First-principles data

crystal, space group, method, result
Cl2 Nb1 S1 Se1, #2, r2SCAN+rVV10, hole mass (at 3° from c) 1.2 m_e; hole mass (at 24° from the normal to the ac plane) 4.8 m_e; hole mass (normal to the bc plane) 11 m_e
Cu2HgO, I41/amd, r2SCAN meta-GGA, hole mass (in the ab plane) 1.2 m_e; hole mass (along c) 3.3 m_e
Rb1 S1 Se1 Tb1, #160, r2SCAN+rVV10, hole mass (in the ab plane) 0.57 m_e; hole mass (along c) 4.1 m_e
Au1 O9 V3, #15, r2SCAN meta-GGA, hole mass (at 11° from the normal to the bc plane) 0.76 m_e; hole mass (along b) 16 m_e